DFT results

compound  symmetry  functional  result
In2GaAs3  #44  SevenNet-l3i5 (machine-learned potential)  cell volume V 331.7 Å³; number of formula units Z 2
Mn3Ni2Si  #227  MACE-MPA-0 (machine-learned potential)  cell volume V 1201 Å³; number of formula units Z 16
TiMo  #65  optB88-vdW  cell volume V 63.29 Å³; number of atoms in the cell 4
Ba3Y2O5F2  #139  r2SCAN  cell volume V 435.1 Å³; number of atoms in the cell 24
Ti4NiBe  #123  r²SCAN+rVV10  cell volume V (Z = 1) 85.68 Å³; volume per atom 14.28 Å³
Ga2AlSb3  #156  PBEsol  cell volume V 173.0 Å³; number of atoms in the cell 6; volume per atom 28.83 Å³
CdHgBe2S4  #156  PET-MAD-S 1.6 (machine-learned potential)  cell volume V (8 atoms) 157.4 Å³
NiCuO6  R-3  r2SCAN  cell volume V (hexagonal axes, 24 atoms) 210.1 Å³
Ni2As  #129  r2SCAN  cell volume V (6 atoms) 74.16 Å³; volume per atom 12.36 Å³
Ga3AlSbP3  #6  PET-OMAD-S (machine-learned potential)  cell volume V 176.2 Å³; number of atoms in the cell 8
ScPbIO6  #149  LDA  cell volume V 127.7 Å³; number of atoms in the cell 9
Y3IrAg2  #65  r2SCAN  cell volume V 538.3 Å³; number of formula units Z 4